Simulation summary

Compound  Space group  Theory  Mean linear thermal expansivity at room temperature calculated with a machine-learned force field (MLFF) [×10⁻⁶ K⁻¹]  Mean Grüneisen constant at room temperature using a machine-learned force field  MLIP-predicted isochoric thermal pressure coefficient at room temperature [MPa/K]  Lattice thermal expansion coefficient (1/a)(da/dT) at room temperature with an ML potential [×10⁻⁶ K⁻¹]  b-axis CTE at room temperature (ML potential) [×10⁻⁶ K⁻¹]  α_c (300 K, MLIP) [×10⁻⁶ K⁻¹]
Ho2AlGe2  P4/mbm  a learned potential, quasi-harmonic to first order, on a structure that the potential relaxed and DFT didn't  14.4  1.87  3.60  20.4  20.4  2.3